Computed values

| Formula | Symmetry | Functional | Nearest-neighbour bond length d(Ru–B) [Å] | Sm–Sm nearest-neighbor distance [Å] |
|---|---|---|---|---|
| SmRu3B2 | P6/mmm | r2SCAN meta-GGA | 2.19 | 3.02 |